First-principles data

With r2SCAN+U, we obtain for Nb2NiTe2O10 in P-1 a NN Nb–O separation of 1.80 Å, a NN Te–O separation of 1.90 Å and a NN Ni–O separation of 2.05 Å. Calculations on the (111) face of MgLa3N in Pm-3m with r²SCAN (remark: perhaps lowered by a distortion) yield a γ_surf of 0.9 J/m^2. With r²SCAN, we obtain for CuCo2Ge in I4/mmm a D(E_F) of 0.67 per eV per atom. With r²SCAN, we obtain for ThFe5P3 in Pnma a V_zz(Th) of -8.29 ×10²¹ V/m², a quadrupole asymmetry parameter for thorium of 0.15, a Th NQCC (absolute value) of 623 MHz and a highest pure quadrupole resonance frequency of thorium of 186 MHz. With PBEsol, we obtain for Zn3Ni2Y in P6/mmm a minimum optical phonon frequency ω_min at the Γ point (imaginary modes negative) of 96.19 1/cm, an ab-plane electron-phonon resistivity at 300 K of 16.93 μΩ-cm, an e-ph resistivity at 300 K (I ∥ c) of 7.731 μΩ-cm, a λ_ep of 0.335 and an electronic mean free path at T = 300 K of 8.088 nm. With PBEsol, we obtain for Ti2ZrLuP2 in I4mm ((001) in-plane biaxial strain of -0.75%) a mean atomic volume of 16 Å³/atom. Calculations on Fe2Ca2O5 in Fmmm with HSE06 yield a theoretical VBM–CBM gap of 3.0 eV. With r2SCAN+rVV10, we obtain for Ag2CdGeTe2Se2 in Fmm2 a Se 4p PDOS at E_F (states/eV/Se atom) of 0.001. With r2SCAN+rVV10, we obtain for CH8AsN3O4 in P21/c an average atomic basin volume of carbon from Bader analysis of 4.2 Å³, an average atomic basin volume of hydrogen from Bader analysis of 2.5 Å³, an average atomic basin volume of arsenic from Bader analysis of 8.0 Å³, an average atomic basin volume of oxygen from Bader analysis of 17.6 Å³ and an average atomic basin volume of nitrogen from Bader analysis of 16.8 Å³. Calculations on Al4SrO7 in C2/c with r2SCAN+rVV10 yield an interfacial adhesion work W_adh with Ag(111) at the r²SCAN+rVV10 level of 0.65 J/m^2, a r2SCAN+rVV10 interfacial energy with Ag(111) of 2.12 J/m^2 and an adhesion-to-cohesion ratio for contact with silver (111) at the r²SCAN-rVV10 level of 0.28. With r2SCAN+U, we obtain for MgCrV(PO4)2F2 in P-1 a formation energy from the elements of -2.7 eV atom⁻¹. With r²SCAN, we obtain for EuO in Fm-3m a highest magnetic moment on any atom of 6.65 μ_B, a saturation magnetic polarisation J_s of 2.53 T, a magnitude of the spin polarization at the Fermi level of 84 % and an energy advantage of parallel spin alignment over the best alternative arrangement of 43 meV per magnetic atom. Measurements on EuO (Fm-3m) find an ordered moment of 6.9 μB (rock salt, for Eu) and a saturation magnetisation of 2.4 T (extrapolated to 0 K). With HSE06, we obtain for Cs2S5 in P212121 a high-frequency relative permittivity of 3.61, an optical index n of 1.90, a birefringence δ of 0.121, a sub-bandgap reflectance of 0.096 and an α_el of 24.3 Å³ per formula unit. Calculations on C22H32N2O5 in P1 with r2SCAN+rVV10 yield a stiffness matrix element C45 of 1.5 GPa, a stiffness matrix element C46 of 0.1 GPa and a stiffness matrix element C56 of 0.1 GPa. Calculations on Sn4CuSr in P21/m with r²SCAN yield a stiffness matrix element C46 of 0.0 GPa. Calculations on the (11-20) face of La3C2 in R-3m with r2SCAN+D4 yield a γ_surf of 1.0 J/m^2. Calculations on SnZnAu2 in Pmmn with r²SCAN yield a reflection dip wavelength λ_dip of 630 nm and a reflectance R(λ_dip) of 61 %. With r2SCAN shifted to the HSE06 gap, we obtain for WNa3O3N in Pmn21 a photon energy hν at the 1 per micron onset of direct absorption of 5.03 eV, a theoretical offset of the absorption onset above the band gap of 0.32 eV, a photon energy hν at the 10 per micron onset of direct absorption of 5.62 eV, an absorption coefficient at 589 nm from direct transitions of 0.00 per μm and a η_max of an ideal 0.5 μm thick solar cell (direct transitions only) of 0.0 %. Calculations on BaZnOS (001) [Cmcm] covered by CeO2 (111) [Fm-3m] with r2SCAN+rVV10 with HSE06 band edges yield a hole barrier from the film into the substrate of -2.39 eV and an electron barrier from the substrate into the film of -2.29 eV. Calculations on Ba2GeO4 in I4/mmm (uniaxial [001] strain of +2%, laterally clamped) with HISS (remark: without LO-TO splitting) yield a highest Γ-point phonon frequency of 554 1/cm. Calculations on wurtzite MgTe with r2SCAN+rVV10 and r2SCAN (remark: signs depend on the cell's orientation) yield an e15 of -0.11 C/m², an e31 of -0.13 C/m² and an e33 of 0.26 C/m². Calculations on CB electrons in TiAg2TeO6 in R3 with r2SCAN + SOC yield a thermoelectric power at 900 K and a carrier density of 1e+18 cm⁻³ of -582 uV/K, a thermoelectric power at 900 K and a carrier density of 1e+19 cm⁻³ of -392 uV/K, a thermoelectric power at 900 K and a carrier density of 1e+20 cm⁻³ of -209 uV/K and a thermoelectric power at 900 K and a carrier density of 1e+21 cm⁻³ of -66 uV/K. With r2SCAN+rVV10 with HSE06 band edges, we obtain for Si2N2O (010) [Cmc21] contacted by Ni3P (101) [I-4] (remark: this method failed a lab check: a barrier's change between two metals on one substrate) an n-type Schottky barrier height of 4.18 eV and a p-type Schottky barrier height of 2.47 eV. Calculations on Ag4TeO5 in I4/m with rev-vdW-DF2 yield an electronic density of states near the Fermi level (within about 0.2 eV) of 0.237 states/eV per atom.